DFT results

Formula & Symmetry & System & Method & Remark & Result \\
\hline
Sr18La2MgRu9O40 & No. 12 & - & r2SCAN meta-GGA & - & calculated band gap in the semiconducting spin channel 0.23 eV \\
NbTi2AlB & No. 123 & - & r2SCAN meta-GGA & - & lowest optical phonon frequency at Γ (imaginary shown as negative) 168.2 cm^-1 \\
Hf3NbSe8 & No. 166 & - & r2SCAN+rVV10 & - & total magnetic moment per atom 0.0 μ_B/atom \\
Mg2CdO3 & No. 164 & temperature: 300, mass of: Cd, mass: 24.3 & Boltzmann equation in r2SCAN, with Cd's mass set to 24.3 & - & κ_l,avg (300 K, BTE, r2SCAN, mass of one element modified) 19.08 W/mK; largest eigenvalue of κ_lat (r2SCAN, phonon BTE, T = 300 K, one element's mass altered) 19.23 W/mK; lattice thermal conductivity along the least conductive direction at room temperature (BTE, r2SCAN, one element's atomic mass modified) 18.78 W/mK; lattice thermal conductivity anisotropy κ_max/κ_min at room temperature with one element's mass changed (BTE, r2SCAN) 1.02; isotopically pure average lattice thermal conductivity at room temperature (r2SCAN, BTE, one element's mass changed) 19.95 W/mK; mean relative phonon linewidth at room temperature (BTE, r2SCAN, one element's mass changed) 1.28 % \\
RhPt3Si4 & No. 6 & - & r2SCAN meta-GGA & - & shortest Pt–Si bond length 2.39 Å; shortest Rh–Si bond length 2.39 Å \\
Zr3Ti2Sb3 & No. 193 & - & r2SCAN meta-GGA & With all its spins parallel, the crystal lies 1.4 meV per spin above this order in r2SCAN, which is far less than in the model. So its spins don't follow the model, and none of these values can be relied on & Néel temperature 126 K; mean-field ordering temperature 185 K; θ_CW -15 K; magnon bandwidth W 172 meV; spin-wave velocity v_sw (maximum) 41 km s⁻¹; min. magnon speed 29 km s⁻¹ \\
F-43m CuI(110) on F-43m ZnTe(110) & - & - & HSE06 hybrid DFT & not checked against measurements & valence-band edge of CuI above that of ZnTe 0.01 eV; conduction-band edge of CuI above that of ZnTe 0.52 eV \\
Hf3B4 & No. 71 & at 15 GPa & DFT (PBEsol) & doubtful: the average over energy may be far from the value at the Fermi level itself, and can even change the other way & density of electronic states g(E) within roughly 0.2 eV on either side of the Fermi level 0.374 states/eV per atom \\
Cd2Hf(CN2)N2 & P-3m1 & - & r2SCAN, averaged at 300 K, over all directions & - & average hole effective mass 0.78 m_e \\
tetragonal lanthanum oxychloride & No. 129 & - & r2SCAN meta-GGA & - & maximum phonon frequency 536 cm^-1; highest long-wavelength LO phonon frequency ω_LO 536 cm^-1; average phonon frequency ⟨ω⟩ 222 cm^-1; Debye temperature from the mean phonon frequency 425 K; largest gap in the phonon spectrum 43 cm^-1; E_ZPE 41.2 meV per atom \\
Mg2HfRh5B2 & P4/mbm & - & r2SCAN meta-GGA & - & DOS at the Fermi level (SOC included) 0.23 per eV per atom; SOC-corrected cohesive energy 5.48 eV per atom \\
BaPd5Bi3 & No. 63 & - & r2SCAN meta-GGA & - & Ba-site V_zz 2.51 ×10²¹ V/m²; barium electric field gradient (EFG) asymmetry parameter 0.31; unsigned quadrupole coupling constant (QCC) of Ba 14.3 MHz; highest pure quadrupole resonance frequency of barium 7.29 MHz \\